{"compound": "Ga4O15Sr6Y2", "space_group": "C2", "system": "p-type conduction", "method": "r2SCAN + spin-orbit coupling", "remark": "The holes are so heavy that they may hop rather than move in bands, which the calculation assumes", "max. power factor/τ (T = 300 K) [×10¹⁰ W/(m K² s)]": 4.6}
{"compound": "ordered Ba0.5Sr0.5AgSeF", "space_group": "P4mm", "system": "p-type conduction", "method": "HSE06 + spin-orbit coupling", "peak relaxation-time-normalized power factor at 300 K with S at least 100 μV K⁻¹ in absolute value [×10¹⁰ W/(m K² s)]": 5.6}
{"compound": "BiO3Rh", "space_group": "Pnma", "system": "electrons as charge carriers", "method": "HSE06 + spin-orbit coupling", "max. power factor/τ (T = 300 K) [×10¹⁰ W/(m K² s)]": 11, "max. power factor/τ (T = 600 K) [×10¹⁰ W/(m K² s)]": 39, "max. power factor/τ (T = 900 K) [×10¹⁰ W/(m K² s)]": 66}
{"compound": "cubic In2S4Zn", "space_group": "Fd-3m", "system": "electrons as charge carriers", "method": "r2SCAN + spin-orbit coupling", "peak relaxation-time-normalized power factor at 300 K with S at least 100 μV K⁻¹ in absolute value [×10¹⁰ W/(m K² s)]": 1.6, "peak relaxation-time-normalized power factor at 600 K with S at least 100 μV K⁻¹ in absolute value [×10¹⁰ W/(m K² s)]": 25}
{"compound": "ordered Ba0.5Sr1.5Ge", "space_group": "Pmc2_1", "system": "electrons as charge carriers", "method": "r2SCAN + spin-orbit coupling", "remark": "The undoped crystal's own electrons and holes change the coefficient by 10 μV/K or more up to 10¹⁸ per cm³ at 600 K and up to 10¹⁹ at 900 K, and the second set's often at heavier doping and lower temperature too. Those values hang on the gap, and on giving electrons and holes the same relaxation time. r2SCAN usually makes a gap too narrow. HSE06 gives these bands a gap of 0.54 eV", "max. power factor/τ (T = 300 K) [×10¹⁰ W/(m K² s)]": 4.1, "max. power factor/τ (T = 600 K) [×10¹⁰ W/(m K² s)]": 12, "max. power factor/τ (T = 900 K) [×10¹⁰ W/(m K² s)]": 18}
{"compound": "Na2HPO4·H2O", "space_group": "P-1", "system": "p-type conduction", "method": "HSE06 + spin-orbit coupling", "remark": "The holes are so heavy that they may hop rather than move in bands, which the calculation assumes", "max. power factor/τ (T = 300 K) [×10¹⁰ W/(m K² s)]": 3.4, "max. power factor/τ (T = 600 K) [×10¹⁰ W/(m K² s)]": 2.6, "max. power factor/τ (T = 900 K) [×10¹⁰ W/(m K² s)]": 2.3}
{"compound": "α-Sn", "system": "electrons as charge carriers", "method": "r2SCAN + spin-orbit coupling", "remark": "The undoped crystal's own electrons and holes change the coefficient by 10 μV/K or more up to 10¹⁹ per cm³ at 300 K, up to 10²⁰ at 600 K and up to 10²⁰ at 900 K, and the second set's often at heavier doping and lower temperature too. Those values hang on the overlap, and on giving electrons and holes the same relaxation time. r2SCAN can close a real gap. HSE06 gives these bands no gap", "peak relaxation-time-normalized power factor at 600 K with S at least 100 μV K⁻¹ in absolute value [×10¹⁰ W/(m K² s)]": 31, "peak relaxation-time-normalized power factor at 900 K with S at least 100 μV K⁻¹ in absolute value [×10¹⁰ W/(m K² s)]": 62}
{"compound": "ErKO2", "space_group": "R-3m", "system": "electrons as charge carriers", "method": "r2SCAN + spin-orbit coupling", "max. power factor/τ (T = 300 K) [×10¹⁰ W/(m K² s)]": 11, "max. power factor/τ (T = 600 K) [×10¹⁰ W/(m K² s)]": 34, "max. power factor/τ (T = 900 K) [×10¹⁰ W/(m K² s)]": 65}
{"compound": "I4O12Ti", "space_group": "P-1", "system": "electrons as charge carriers", "method": "HSE06 + spin-orbit coupling", "peak relaxation-time-normalized power factor at 300 K with S at least 100 μV K⁻¹ in absolute value [×10¹⁰ W/(m K² s)]": 4.2}
{"compound": "CaSnF6", "space_group": "Fm-3m", "system": "electrons", "method": "r2SCAN + spin-orbit coupling", "max. power factor/τ (T = 300 K) [×10¹⁰ W/(m K² s)]": 3.5, "max. power factor/τ (T = 600 K) [×10¹⁰ W/(m K² s)]": 9.4, "max. power factor/τ (T = 900 K) [×10¹⁰ W/(m K² s)]": 16}
{"compound": "monoclinic InSe", "space_group": "C2/m", "system": "holes", "method": "HSE06 + spin-orbit coupling", "peak relaxation-time-normalized power factor at 300 K with S at least 100 μV K⁻¹ in absolute value [×10¹⁰ W/(m K² s)]": 6.6, "peak relaxation-time-normalized power factor at 600 K with S at least 100 μV K⁻¹ in absolute value [×10¹⁰ W/(m K² s)]": 25}
{"compound": "Ba3S2Se", "space_group": "P-3m1", "system": "p-type conduction", "method": "HSE06 + spin-orbit coupling", "max. power factor/τ (T = 300 K) [×10¹⁰ W/(m K² s)]": 14, "max. power factor/τ (T = 600 K) [×10¹⁰ W/(m K² s)]": 32, "max. power factor/τ (T = 900 K) [×10¹⁰ W/(m K² s)]": 43}